Calculated properties

Formula	Symmetry	System	Method	Surface DD-RSH-CAM electron affinity [eV]	Surface ionisation potential of the most stable crystal face calculated with DD-RSH-CAM [eV]
GaAl₂N₃	Cm	(101) slab	DD-RSH-CAM, as a correction to r²SCAN	1.61	7.06